{"compound": "Co2Ir3W", "space_group": "C2/m", "system": "-2.25% [001] uniaxial strain", "method": "PBEsol+DMFT", "largest screened d-shell local moment in the paramagnetic phase [Bohr magnetons]": 0.468, "largest instantaneous d-electron local moment [Bohr magnetons]": 1.542, "quasiparticle mass renormalisation": 1.457}
{"compound": "AgTiGe2", "space_group": "P4/nmm", "method": "PBEsol+DMFT", "largest screened d-shell local moment in the paramagnetic phase [Bohr magnetons]": 0.122, "largest instantaneous d-electron local moment [Bohr magnetons]": 1.639, "quasiparticle mass renormalisation": 1.118}
{"compound": "NbGeAs (100) surface", "space_group": "P4/nmm", "system": "8.9 Å thick film", "method": "PBEsol+DMFT", "largest screened d-shell local moment in the paramagnetic phase [Bohr magnetons]": 0.265, "largest instantaneous d-electron local moment [Bohr magnetons]": 1.784, "quasiparticle mass renormalisation": 1.149}
{"compound": "L21 TiCo2Mn", "system": "at the lattice parameters of MnCo2Sn", "method": "PBEsol+DMFT", "largest screened d-shell local moment in the paramagnetic phase [Bohr magnetons]": 3.607, "largest instantaneous d-electron local moment [Bohr magnetons]": 3.752}
{"compound": "GaMnPd2", "space_group": "Fm-3m", "method": "PBEsol+DMFT", "largest screened d-shell local moment in the paramagnetic phase [Bohr magnetons]": 3.896, "largest instantaneous d-electron local moment [Bohr magnetons]": 3.990}
{"compound": "TiAg2Br6", "space_group": "R-3", "method": "PBEsol+DMFT", "largest screened d-shell local moment in the paramagnetic phase [Bohr magnetons]": 0.000, "largest instantaneous d-electron local moment [Bohr magnetons]": 1.330}
{"compound": "Ag6Au2Mn", "space_group": "C2/m", "method": "PBEsol+DMFT", "largest screened d-shell local moment in the paramagnetic phase [Bohr magnetons]": 3.893, "largest instantaneous d-electron local moment [Bohr magnetons]": 3.963}
{"compound": "vanadium disulfide (VS2)", "space_group": "Cmce", "system": "two-dimensional (2D) nanosheet, 2-layer", "method": "PBEsol+DMFT", "largest screened d-shell local moment in the paramagnetic phase [Bohr magnetons]": 0.459, "largest instantaneous d-electron local moment [Bohr magnetons]": 1.804, "quasiparticle mass renormalisation": 1.481}
{"compound": "Pd3Ni2Ir", "space_group": "Amm2", "method": "PBEsol+DMFT", "largest screened d-shell local moment in the paramagnetic phase [Bohr magnetons]": 0.715, "largest instantaneous d-electron local moment [Bohr magnetons]": 1.064}
{"compound": "Al4NiCuRh6", "space_group": "I4/mmm", "method": "PBEsol+DMFT", "largest screened d-shell local moment in the paramagnetic phase [Bohr magnetons]": 0.769, "largest instantaneous d-electron local moment [Bohr magnetons]": 1.151}
{"compound": "Cs2PdTe2", "space_group": "Immm", "method": "PBEsol+DMFT", "largest screened d-shell local moment in the paramagnetic phase [Bohr magnetons]": 0.000, "largest instantaneous d-electron local moment [Bohr magnetons]": 0.704}
{"compound": "Ni5Os4", "space_group": "I4/mmm", "method": "PBEsol+DMFT", "largest screened d-shell local moment in the paramagnetic phase [Bohr magnetons]": 0.151, "largest instantaneous d-electron local moment [Bohr magnetons]": 1.066, "quasiparticle mass renormalisation": 1.313}
{"compound": "CoFeMn2Y2Ge4", "space_group": "C222", "method": "PBEsol+DMFT", "largest screened d-shell local moment in the paramagnetic phase [Bohr magnetons]": 2.995, "largest instantaneous d-electron local moment [Bohr magnetons]": 3.275}
{"compound": "CaCuO2", "space_group": "P4/mmm", "system": "-2% uniaxial strain along [100]", "method": "PBEsol+DMFT", "largest screened d-shell local moment in the paramagnetic phase [Bohr magnetons]": 0.226, "largest instantaneous d-electron local moment [Bohr magnetons]": 0.790, "quasiparticle mass renormalisation": 2.027}
{"compound": "ordered MnGe0.5Sn0.5", "space_group": "P4/mmm", "system": "at the lattice parameters of Mn2GeAl", "method": "PBEsol+DMFT", "largest screened d-shell local moment in the paramagnetic phase [Bohr magnetons]": 0.695, "largest instantaneous d-electron local moment [Bohr magnetons]": 1.996, "quasiparticle mass renormalisation": 1.758}
{"compound": "CuFe4Hf", "space_group": "F-43m", "method": "PBEsol+DMFT", "largest screened d-shell local moment in the paramagnetic phase [Bohr magnetons]": 1.350, "largest instantaneous d-electron local moment [Bohr magnetons]": 2.163, "quasiparticle mass renormalisation": 3.138}